[r²SCAN] Ni6La12Ge [Im-3]: crystal density = 6.64 g/cm³
[HSE] VGaO4 [P3_121]: average volume per atom = 17 Å^3/atom
[r²SCAN] Y2MoO5 [P-1]: average volume per atom = 13 Å^3/atom
[r2SCAN+SOC] orthorhombic Ru2Si3, n-type conduction (remark: The undoped crystal's own electrons and holes change the coefficient by 10 μV/K or more up to 10¹⁸ per cm³ at 600 K and up to 10¹⁹ at 900 K, and the second set's often at heavier doping and lower temperature too. Those values, of which some even have their sign reversed, hang on the gap, and on giving electrons and holes the same relaxation time. HSE06 gives these bands a gap of 1.08 eV): maximum power factor divided by relaxation time at 300 K = 8.9 ×10¹⁰ W/(m K² s), maximum power factor divided by relaxation time at 600 K = 20 ×10¹⁰ W/(m K² s), maximum power factor divided by relaxation time at 900 K = 28 ×10¹⁰ W/(m K² s)
[r2SCAN+rVV10] c-Na3PSe4: crystal density = 3.64 g/cm³, ΔE vs. competing phases = -24 meV per atom, cohesive energy (E_coh) = 3.12 eV atom⁻¹
[r²SCAN] Zr8Mg [I4/mmm]: modulus of rigidity = 34 GPa, elastic modulus (E) = 89 GPa
[r2SCAN+rVV10] Sc2GeBr2 [R-3m]: energy above hull (E_hull) = 0.0 meV per atom, cohesive energy (E_coh) = 4.62 eV atom⁻¹, crystal density = 4.36 g/cm³
[r²SCAN] LaHfNbO6 [P-31c]: hole conductivity effective mass (directional harmonic mean) = 1.898 mₑ